crystal & symmetry & functional & result \\
\hline
calcite-type aluminum orthoborate & R-3c & r2SCAN & per-axis u_rms of B at T = 0 K 4.8 pm; per-axis u_rms of B at room temperature 5.8 pm; per-axis u_rms of O at T = 0 K 4.7 pm; per-axis u_rms of O at room temperature 5.8 pm; per-axis u_rms of Al at T = 0 K 4.2 pm; per-axis u_rms of Al at room temperature 5.4 pm \\
copper selenophosphate (Cu3PSe4) & Pmn21 & r2SCAN & per-axis u_rms of P at T = 0 K 4.7 pm; per-axis u_rms of P at room temperature 8.6 pm; per-axis u_rms of Cu at T = 0 K 5.3 pm; per-axis u_rms of Cu at room temperature 12.6 pm; per-axis u_rms of Se at T = 0 K 4.2 pm; per-axis u_rms of Se at room temperature 9.6 pm \\